r²SCAN run on Ba4PtTi3O12 (P3m1) finished: D_calc = 6.72 g cm⁻³, ΔE vs. competing phases = 3 meV/atom, cohesion energy = 6.09 eV per atom
r²SCAN run on Ca2HfO4 (Pbam) finished: D_calc = 5.84 g cm⁻³, ΔE vs. competing phases = 3 meV/atom, cohesion energy = 6.65 eV per atom
HSE06+D3 run on CS2 (Cmce), at 2 GPa finished: D_calc = 1.841 g cm⁻³, average nearest-neighbor distance ⟨d_NN⟩ = 1.540 angstrom, shortest C–X distance (X any atom) = 1.540 angstrom [experimental value: CS2 (Cmce) at ambient pressure: density 1.554 g/cm³]
r²SCAN run on ZrFe5Ge (P4/nmm) finished: D_calc = 7.56 g cm⁻³, ΔE vs. competing phases = 37 meV/atom, cohesion energy = 4.93 eV per atom, density of states at the Fermi level = 0.61 per eV per atom
r²SCAN run on Mn2FeCo (P4mm) finished: D_calc = 7.50 g cm⁻³, ΔE vs. competing phases = 55 meV/atom, cohesion energy = 4.08 eV per atom, density of states at the Fermi level = 0.39 per eV per atom
r2SCAN+rVV10 run on amorphous Ti46Ge33Ta21 oxide (remark: a learned potential made the glass) finished: material density = 4.688 g cm⁻³, Young's modulus (Y) = 84.202 GPa, average cation coordination number = 5.041, average bond length d_avg = 1.881 angstrom, formation energy per atom = -2.712 eV per atom
r2SCAN+rVV10 run on BiNb2O7 (P2) finished: D_calc = 6.21 g cm⁻³, ΔE vs. competing phases = 60 meV/atom, cohesion energy = 5.98 eV per atom
r²SCAN run on Hf3Te (C2/m) finished: D_calc = 10.16 g cm⁻³, ΔE vs. competing phases = 177 meV/atom, cohesion energy = 5.60 eV per atom, density of states at the Fermi level = 0.87 per eV per atom
PBEsol run on Ta24Os5Ir3 (Im-3) finished: D_calc = 18.24 g cm⁻³, ΔE vs. competing phases = 0 meV/atom, density of states at the Fermi level = 0.57 per eV per atom
r²SCAN run on Zr6AlC4 (Cmcm) finished: D_calc = 6.10 g cm⁻³, ΔE vs. competing phases = 25 meV/atom, cohesion energy = 7.05 eV per atom
r²SCAN run on FeCo5 (Cmmm) finished: D_calc = 8.86 g cm⁻³, cohesion energy = 4.71 eV per atom, density of states at the Fermi level = 0.56 per eV per atom
r²SCAN run on TaCo5 (Pmmn) finished: D_calc = 11.17 g cm⁻³, ΔE vs. competing phases = 94 meV/atom, cohesion energy = 5.24 eV per atom, density of states at the Fermi level = 0.68 per eV per atom
r2SCAN+rVV10 run on (HfO2)0.718(Al2O3)0.147(ZrO2)0.106(Sc2O3)0.029 glass (remark: a learned potential made the glass) finished: material density = 7.705 g cm⁻³, Young's modulus (Y) = 147.783 GPa, average cation coordination number = 6.043, average bond length d_avg = 2.056 angstrom, formation energy per atom = -3.607 eV per atom
r²SCAN run on Mn2Si (I4/mmm) finished: D_calc = 6.38 g cm⁻³, ΔE vs. competing phases = 141 meV/atom, cohesion energy = 3.91 eV per atom, density of states at the Fermi level = 0.30 per eV per atom [experimental value: Mn2Si (phase not stated): density 6.2 g/cm³ (288 K)]
PBEsol run on Sr8Ni7H24 (Pm-3m) finished: D_calc = 4.88 g cm⁻³, ΔE vs. competing phases = -5 meV/atom, density of states at the Fermi level = 0.15 per eV per atom
r²SCAN run on Na5Ca4V4O16F (I-4) finished: D_calc = 3.15 g cm⁻³, ΔE vs. competing phases = 13 meV/atom, cohesion energy = 5.47 eV per atom